Calculated properties

We ran r2SCAN+rVV10 on Pb2SBr2 (R-3m) and found that its cell volume (hexagonal axes) is 469.9 Å³ and its number of formula units Z is 3.
We ran PBE on Ca2 O6 Sn1 Ti1 (Pmm2) and found that its unit cell volume (Z = 1) is 130.7 Å³.
We ran SOGGA on TiPdS2 (R-3m) and found that its unit cell volume (hexagonal axes) is 202.2 Å³ and its number of formula units Z is 3.
We ran LDA on carbon dioxide (Pa3̄) and found that its cell volume is 146.7 Å³ and its number of formula units Z is 4.
When Bi1 Ga1 Ge2 Te6 (R3) is calculated with r2SCAN+rVV10, the unit-cell volume (hexagonal axes, Z = 3) is 946.2 Å³.
When lead metastannate (P4mm) is calculated with r2SCAN, the conventional cell volume (Z = 1) is 68.63 Å³.
When Mg1 O4 Sb2 (P4₂/mbc) is calculated with r2SCAN, the cell volume (28 atoms) is 431.2 Å³ and the volume per atom is 15.40 Å³.
When zinc-blende HgSe (F-43m) is calculated with LDA, the unit cell volume (8 atoms) is 225.2 Å³.
When Li1 Ni5 (P4/mmm) is calculated with HSE06, the cell volume V (Z = 1) is 67.26 Å³.
When Br1 P1 Se1 (P2₁/c) is calculated with r2SCAN+D4, the unit cell volume (Z = 4) is 341.6 Å³ and the volume per atom is 28.47 Å³.
We ran MACE-MPA-0 (machine-learned potential) on P2 Pd1 Pt3 Te6 (C2/m) and found that its volume of the conventional unit cell (24 atoms) is 590.2 Å³.
When Cd2 S2 Se1 Zn1 (Cm) is calculated with LDA, the volume of the conventional unit cell (Z = 2) is 273.8 Å³.
When Ca2 O6 Ti1 Zr1 (P4/mmm) is calculated with SevenNet-0 (machine-learned potential), the unit cell volume is 131.8 Å³ and the number of formula units Z is 1.
We ran PBE+D3 on ZnHgSeTe (Pmm2) and found that its volume of the unit cell (4 atoms) is 114.2 Å³.
When Sr4Nb2O9 (P-3m1) is calculated with PBE, the unit cell volume (15 atoms) is 236.2 Å³.
We ran PET-OMat-S+D3(BJ) (machine-learned potential) on C₁₆H₁₁BrO (P2₁/c) and found that its volume of the unit cell (116 atoms) is 1184 Å³.